Computed values

| Crystal | Symmetry | Case | Method | Remark | Result |
|---|---|---|---|---|---|
| Al2SiO4F2 | Pnma | holes | r2SCAN+SOC | - | Seebeck coefficient S at T = 300 K and doping concentration 1e+18 cm⁻³ 643 μV K⁻¹; Seebeck coefficient S at T = 300 K and doping concentration 1e+19 cm⁻³ 445 μV K⁻¹; Seebeck coefficient S at T = 300 K and doping concentration 1e+20 cm⁻³ 251 μV K⁻¹; Seebeck coefficient S at T = 300 K and doping concentration 1e+21 cm⁻³ 90 μV K⁻¹ |
| defect chalcopyrite CdIn<sub>2</sub>Te<sub>4</sub> | I-4, #82 | negative charge carriers (e⁻) | HSE06+SOC | - | Seebeck coefficient S at T = 300 K and doping concentration 1e+18 cm⁻³ -241 μV K⁻¹; Seebeck coefficient S at T = 300 K and doping concentration 1e+19 cm⁻³ -89 μV K⁻¹; Seebeck coefficient S at T = 300 K and doping concentration 1e+20 cm⁻³ -53 μV K⁻¹ |
| NaAlSi | P4/nmm, #129 | negative charge carriers (e⁻) | HSE06+SOC | - | Seebeck coefficient S at T = 300 K and doping concentration 1e+18 cm⁻³ 35 μV K⁻¹; Seebeck coefficient S at T = 300 K and doping concentration 1e+19 cm⁻³ 34 μV K⁻¹; Seebeck coefficient S at T = 300 K and doping concentration 1e+20 cm⁻³ 27 μV K⁻¹; Seebeck coefficient S at T = 300 K and doping concentration 1e+21 cm⁻³ -20 μV K⁻¹ |
| In7Te10 | R32 | holes | HSE06 | - | Seebeck coefficient S at T = 300 K and doping concentration 1e+18 cm⁻³ 640 μV K⁻¹; Seebeck coefficient S at T = 300 K and doping concentration 1e+19 cm⁻³ 441 μV K⁻¹; Seebeck coefficient S at T = 300 K and doping concentration 1e+20 cm⁻³ 239 μV K⁻¹; Seebeck coefficient S at T = 300 K and doping concentration 1e+21 cm⁻³ -2 μV K⁻¹ |
| SiSeS | P2<sub>1</sub>/c, #14 | holes | HSE06+SOC | - | Seebeck coefficient S at T = 300 K and doping concentration 1e+18 cm⁻³ 744 μV K⁻¹; Seebeck coefficient S at T = 300 K and doping concentration 1e+19 cm⁻³ 546 μV K⁻¹; Seebeck coefficient S at T = 300 K and doping concentration 1e+20 cm⁻³ 348 μV K⁻¹; Seebeck coefficient S at T = 300 K and doping concentration 1e+21 cm⁻³ 155 μV K⁻¹ |
| CoAsO<sub>4</sub> | I4<sub>1</sub>md, #109 | negative charge carriers (e⁻) | HSE06+SOC | - | Seebeck coefficient S at T = 300 K and doping concentration 1e+18 cm⁻³ -394 μV K⁻¹; Seebeck coefficient S at T = 300 K and doping concentration 1e+19 cm⁻³ -203 μV K⁻¹; Seebeck coefficient S at T = 300 K and doping concentration 1e+20 cm⁻³ -63 μV K⁻¹; Seebeck coefficient S at T = 300 K and doping concentration 1e+21 cm⁻³ -59 μV K⁻¹ |
| Nb<sub>2</sub>O<sub>5</sub> | P2<sub>1</sub>/m, #11 | negative charge carriers (e⁻) | HSE06+SOC | - | Seebeck coefficient S at T = 300 K and doping concentration 1e+18 cm⁻³ -605 μV K⁻¹; Seebeck coefficient S at T = 300 K and doping concentration 1e+19 cm⁻³ -407 μV K⁻¹; Seebeck coefficient S at T = 300 K and doping concentration 1e+20 cm⁻³ -214 μV K⁻¹; Seebeck coefficient S at T = 300 K and doping concentration 1e+21 cm⁻³ -61 μV K⁻¹ |
| K<sub>2</sub>MgCl<sub>4</sub> | I4/mmm, #139 | holes | r2SCAN+SOC | - | Seebeck coefficient S at T = 300 K and doping concentration 1e+18 cm⁻³ 684 μV K⁻¹; Seebeck coefficient S at T = 300 K and doping concentration 1e+19 cm⁻³ 486 μV K⁻¹; Seebeck coefficient S at T = 300 K and doping concentration 1e+20 cm⁻³ 291 μV K⁻¹; Seebeck coefficient S at T = 300 K and doping concentration 1e+21 cm⁻³ 126 μV K⁻¹ |
| SrMg<sub>2</sub>Ga<sub>2</sub>N<sub>4</sub> | Cm, #8 | holes | r2SCAN+SOC | - | Seebeck coefficient S at T = 300 K and doping concentration 1e+18 cm⁻³ 713 μV K⁻¹; Seebeck coefficient S at T = 300 K and doping concentration 1e+19 cm⁻³ 515 μV K⁻¹; Seebeck coefficient S at T = 300 K and doping concentration 1e+20 cm⁻³ 324 μV K⁻¹; Seebeck coefficient S at T = 300 K and doping concentration 1e+21 cm⁻³ 154 μV K⁻¹ |
| BaCa<sub>2</sub>S<sub>3</sub> | P-3m1, #164 | holes | r2SCAN+SOC | - | Seebeck coefficient S at T = 300 K and doping concentration 1e+18 cm⁻³ 486 μV K⁻¹; Seebeck coefficient S at T = 300 K and doping concentration 1e+19 cm⁻³ 296 μV K⁻¹; Seebeck coefficient S at T = 300 K and doping concentration 1e+20 cm⁻³ 149 μV K⁻¹ |
| hexagonal LiCdBO<sub>3</sub> | - | negative charge carriers (e⁻) | r2SCAN+SOC | - | Seebeck coefficient S at T = 300 K and doping concentration 1e+18 cm⁻³ -402 μV K⁻¹; Seebeck coefficient S at T = 300 K and doping concentration 1e+19 cm⁻³ -212 μV K⁻¹; Seebeck coefficient S at T = 300 K and doping concentration 1e+20 cm⁻³ -68 μV K⁻¹ |
| Cs2PdH4 | P42/mnm | holes | r2SCAN+SOC | The holes are so heavy that they may hop rather than move in bands, which the calculation assumes | Seebeck coefficient S at T = 300 K and doping concentration 1e+18 cm⁻³ 800 μV K⁻¹; Seebeck coefficient S at T = 300 K and doping concentration 1e+19 cm⁻³ 601 μV K⁻¹; Seebeck coefficient S at T = 300 K and doping concentration 1e+20 cm⁻³ 403 μV K⁻¹; Seebeck coefficient S at T = 300 K and doping concentration 1e+21 cm⁻³ 205 μV K⁻¹ |
| WO<sub>2</sub>F<sub>2</sub> | Pmc2<sub>1</sub>, #26 | negative charge carriers (e⁻) | r2SCAN+SOC | - | Seebeck coefficient S at T = 300 K and doping concentration 1e+18 cm⁻³ -553 μV K⁻¹; Seebeck coefficient S at T = 300 K and doping concentration 1e+19 cm⁻³ -355 μV K⁻¹; Seebeck coefficient S at T = 300 K and doping concentration 1e+20 cm⁻³ -159 μV K⁻¹; Seebeck coefficient S at T = 300 K and doping concentration 1e+21 cm⁻³ -25 μV K⁻¹ |
| C<sub>6</sub>H<sub>6</sub>BrCdNO<sub>3</sub> | P-1, #2 | negative charge carriers (e⁻) | r2SCAN+SOC | The electrons are so heavy that they may hop rather than move in bands, which the calculation assumes | Seebeck coefficient S at T = 300 K and doping concentration 1e+18 cm⁻³ -674 μV K⁻¹; Seebeck coefficient S at T = 300 K and doping concentration 1e+19 cm⁻³ -476 μV K⁻¹; Seebeck coefficient S at T = 300 K and doping concentration 1e+20 cm⁻³ -277 μV K⁻¹; Seebeck coefficient S at T = 300 K and doping concentration 1e+21 cm⁻³ -84 μV K⁻¹ |
| BaZrN<sub>2</sub> | P4/nmm, #129 | holes | HSE06+SOC | - | Seebeck coefficient S at T = 300 K and doping concentration 1e+18 cm⁻³ 484 μV K⁻¹; Seebeck coefficient S at T = 300 K and doping concentration 1e+19 cm⁻³ 291 μV K⁻¹; Seebeck coefficient S at T = 300 K and doping concentration 1e+20 cm⁻³ 142 μV K⁻¹; Seebeck coefficient S at T = 300 K and doping concentration 1e+21 cm⁻³ 88 μV K⁻¹ |
| ZnGeN<sub>2</sub> | I-42d, #122 | holes | HSE06+SOC | - | Seebeck coefficient S at T = 300 K and doping concentration 1e+18 cm⁻³ 530 μV K⁻¹; Seebeck coefficient S at T = 300 K and doping concentration 1e+19 cm⁻³ 340 μV K⁻¹; Seebeck coefficient S at T = 300 K and doping concentration 1e+20 cm⁻³ 188 μV K⁻¹; Seebeck coefficient S at T = 300 K and doping concentration 1e+21 cm⁻³ 88 μV K⁻¹ |
| Rb3AlO3 | C2/m | electrons | r2SCAN+SOC | - | Seebeck coefficient S at T = 300 K and doping concentration 1e+18 cm⁻³ -376 μV K⁻¹; Seebeck coefficient S at T = 300 K and doping concentration 1e+19 cm⁻³ -188 μV K⁻¹; Seebeck coefficient S at T = 300 K and doping concentration 1e+20 cm⁻³ -56 μV K⁻¹ |
| rhombohedral RbLaS₂ | R3̄m, no. 166 | conduction electrons | HSE06+SOC | - | Seebeck coefficient S at T = 300 K and doping concentration 1e+18 cm⁻³ -542 μV K⁻¹; Seebeck coefficient S at T = 300 K and doping concentration 1e+19 cm⁻³ -345 μV K⁻¹; Seebeck coefficient S at T = 300 K and doping concentration 1e+20 cm⁻³ -161 μV K⁻¹; Seebeck coefficient S at T = 300 K and doping concentration 1e+21 cm⁻³ -45 μV K⁻¹ |
| CuHg<sub>2</sub>GaS<sub>4</sub> | I-4, #82 | holes | HSE06+SOC | - | Seebeck coefficient S at T = 300 K and doping concentration 1e+18 cm⁻³ 592 μV K⁻¹; Seebeck coefficient S at T = 300 K and doping concentration 1e+19 cm⁻³ 395 μV K⁻¹; Seebeck coefficient S at T = 300 K and doping concentration 1e+20 cm⁻³ 208 μV K⁻¹; Seebeck coefficient S at T = 300 K and doping concentration 1e+21 cm⁻³ 67 μV K⁻¹ |
| Pt<sub>2</sub>Sc<sub>2</sub>O<sub>7</sub> | Fd-3m, #227 | holes | r2SCAN+SOC | - | Seebeck coefficient S at T = 300 K and doping concentration 1e+18 cm⁻³ 751 μV K⁻¹; Seebeck coefficient S at T = 300 K and doping concentration 1e+19 cm⁻³ 553 μV K⁻¹; Seebeck coefficient S at T = 300 K and doping concentration 1e+20 cm⁻³ 355 μV K⁻¹; Seebeck coefficient S at T = 300 K and doping concentration 1e+21 cm⁻³ 164 μV K⁻¹ |
| Nb<sub>3</sub>S<sub>5</sub> | P1, #1 | holes | HSE06+SOC | - | Seebeck coefficient S at T = 300 K and doping concentration 1e+18 cm⁻³ 12 μV K⁻¹; Seebeck coefficient S at T = 300 K and doping concentration 1e+19 cm⁻³ 29 μV K⁻¹; Seebeck coefficient S at T = 300 K and doping concentration 1e+20 cm⁻³ 79 μV K⁻¹; Seebeck coefficient S at T = 300 K and doping concentration 1e+21 cm⁻³ 23 μV K⁻¹ |
| Sr(ClO<sub>4</sub>)<sub>2</sub>·4H<sub>2</sub>O | P-1, #2 | negative charge carriers (e⁻) | r2SCAN+SOC | - | Seebeck coefficient S at T = 300 K and doping concentration 1e+18 cm⁻³ -420 μV K⁻¹; Seebeck coefficient S at T = 300 K and doping concentration 1e+19 cm⁻³ -228 μV K⁻¹; Seebeck coefficient S at T = 300 K and doping concentration 1e+20 cm⁻³ -76 μV K⁻¹ |
| Th3N4 | R-3m | electrons | r2SCAN+SOC | - | Seebeck coefficient S at T = 300 K and doping concentration 1e+18 cm⁻³ -638 μV K⁻¹; Seebeck coefficient S at T = 300 K and doping concentration 1e+19 cm⁻³ -440 μV K⁻¹; Seebeck coefficient S at T = 300 K and doping concentration 1e+20 cm⁻³ -246 μV K⁻¹; Seebeck coefficient S at T = 300 K and doping concentration 1e+21 cm⁻³ -81 μV K⁻¹ |
| Y<sub>4</sub>C<sub>3</sub> | I-43d, #220 | negative charge carriers (e⁻) | r2SCAN+SOC | The undoped crystal's own electrons and holes change the coefficient by 10 μV/K or more up to 10¹⁸ per cm³ at 900 K, and the second set's often at heavier doping and lower temperature too. Those values hang on the gap, and on giving electrons and holes the same relaxation time. r2SCAN usually makes a gap too narrow. HSE06 gives these bands a gap of 1.13 eV | Seebeck coefficient S at T = 300 K and doping concentration 1e+18 cm⁻³ -452 μV K⁻¹; Seebeck coefficient S at T = 300 K and doping concentration 1e+19 cm⁻³ -259 μV K⁻¹; Seebeck coefficient S at T = 300 K and doping concentration 1e+20 cm⁻³ -101 μV K⁻¹; Seebeck coefficient S at T = 300 K and doping concentration 1e+21 cm⁻³ -32 μV K⁻¹ |